Calculated properties

r²SCAN+U gives CaFe6O10 (P-1) a net magnetic moment of 0.00 μB per formula unit.
r²SCAN+D4 gives AsTeSe2 (P1) a total spin moment per formula unit of 0.00 μB.
DFT (r2SCAN) gives TlMnCrSe3 (Cmcm) a magnetic moment of 0.00 μB/formula unit.
r²SCANh gives Mg23HgN16 (P1) a magnetic moment of 0.00 μB per formula unit.
r²SCAN+U predicts that CrNpMoO6 (P-31c) has a magnetic moment of 7.00 μB per formula unit.
DFT (PBE) predicts that Ca2FeTaO6 (I4/m) (remark: not the ground state) has a total magnetic moment per formula unit of 5.00 μB.
DFT (r2SCAN) gives KAg3GaTa3O12 (R-3) a net magnetic moment of 2.0 μB per formula unit.
DFT (r2SCAN) gives Ca2Hf7O16 (R-3) a total magnetic moment of 0.00 μB per formula unit.
DFT (r2SCAN) gives Cu3In2Cr4Se12 (C2/m) a total spin moment of 9.84 μB per formula unit.
DFT (r2SCAN) predicts that YTl2 (I4_1/amd) has a net magnetic moment of 0.00 μB/formula unit.
DFT (r2SCAN) gives PdIn (P6/mmm) a total magnetic moment of 0.00 μB per formula unit.
DFT (r2SCAN) predicts that Ti8Ru13Ge7 (P-1) has a net magnetisation per formula unit of 0.00 Bohr magnetons.
DFT (r2SCAN) gives MgMoCo (F-43m) a total spin moment of 0.00 μB/formula unit.
DFT (PBEsol) gives Ti6SnBi (Pm-3) a total spin moment of 0.00 μB per formula unit.
r²SCAN+rVV10 predicts that CdMnI4 (I-4) has a magnetic moment of 0.00 μB/formula unit.
DFT (PBE) predicts that Ti7In2B10 (P-6m2) has a magnetic moment of 0.00 μB per formula unit.
r²SCAN+rVV10 gives K2HgSe2 (Ibam) a total magnetic moment of 0.00 μB/formula unit.
DFT (r2SCAN) gives Mn2MoIn (Fm-3m) a total spin moment of 5.61 μB/formula unit.
DFT (r2SCAN) predicts that Mg2BN2Cl (R-3m) has a magnetic moment per formula unit of 0.00 μB.
DFT (r2SCAN) predicts that MgFePt2 (P4/mmm) (remark: other calculations of this phase find no net moment) has a total spin moment per formula unit of 3.73 μB.
optPBE-vdW predicts that Co2Ag2CuRu (C2/m) (remark: another spin order may be lower) has a total magnetic moment of 4.67 μB/formula unit.
DFT (r2SCAN) predicts that ZrRhAs (F-43m) has a magnetic moment per formula unit of 0.00 μB.
DFT (PBE) predicts that NbNiB (F-43m) has a magnetic moment per formula unit of 0.00 μB.
vdW-DF2 predicts that YFe3 (R-3m) has a net moment of 5.7 μB/formula unit.